Computed values

| Formula | Space group | Theory | Molar heat capacity Cp at 300 K using the PBEsol functional [J/(mol K)] | measured |
|---|---|---|---|---|
| manganese aluminum carbide (Mn3AlC) | Pm-3m | PBEsol, quasi-harmonic to first order, at constant pressure, with the electrons' part, if any | 103.5 | heat capacity 124.4 J/(mol K) (305.15 K) |
| Zr6FeGa2 intermetallic | P-62m | PBEsol, quasi-harmonic to first order, at constant pressure, with the electrons' part, if any | 224.1 | - |
| Rb2Ba2Mg7Ga4F24 | Fd-3m | PBEsol, quasi-harmonic to first order, at constant pressure, with the electrons' part, if any | 889 | - |
| ZrSiO4 | I41/amd | PBEsol, quasi-harmonic to first order, at constant pressure, with the electrons' part, if any | 101.4 | heat capacity 98.4 J/(mol K) (zircon, 298 K) |
| Cr2AlC MAX phase | - | PBEsol, quasi-harmonic to first order, at constant pressure, with the electrons' part, if any | 78.8 | heat capacity 84 J/(mol K) (ceramic, 298 K) |
| Sc2Al intermetallic | P63/mmc | PBEsol, quasi-harmonic to first order, at constant pressure, with the electrons' part, if any | 72.9 | - |
| ScSbO4 | I-4m2 | PBEsol, quasi-harmonic to first order, at constant pressure, with the electrons' part, if any | 112.2 | - |